Calculated properties

| Compound | Space group | Case | Functional | Remark | Electron effective mass m* [m₀] |
|---|---|---|---|---|---|
| C18H8F6N2 | P21/c | - | r²SCAN+rVV10 | - | 4.80 |
| MnLiF5 | Pmmn | - | r²SCAN+U | - | 1.10 |
| WSrCd2O6 | C2/m | - | HSE06 hybrid DFT | - | 0.63 |
| Zn7BaO8 | P3m1 | - | LAK | - | 0.24 |
| SrCaSn | Pnma | - | r2SCAN meta-GGA | - | 0.26 |
| GaZnNO | Pca21 | under uniaxial strain of +3% in the [100] direction | r2SCAN meta-GGA | - | 0.18 |
| ScAgCaSe3 | P21/m | - | r2SCAN meta-GGA | - | 0.55 |
| YbAsO4 | I41/amd | +1.5% uniaxial strain along [001] | MS0 | - | 0.42 |
| PuHfBr6 | C2/m | - | r²SCAN+rVV10 | - | 0.73 |
| PbSe3 | P-421m | - | HSE06 with spin-orbit coupling where it matters, over all directions | - | 0.16 |
| Mo4TbNa5O16 | I41/a | - | r2SCAN meta-GGA | - | 4.70 |
| BaGa2Se4 | Cccm | +2.25% biaxial strain in the (010) plane, other dimensions held | SCAN | - | 0.42 |
| HfCs2BrI5 | I4mm | - | r2SCAN meta-GGA | doubtful | 1.17 |
| VTi2Sr3O9 | C2/m | - | r²SCAN+U | - | 0.85 |
| Mn3TeO8 | P1 | - | r²SCAN+U | - | 3.00 |
| L21 SnTiRu2 | - | - | r2SCAN meta-GGA | - | 1.00 |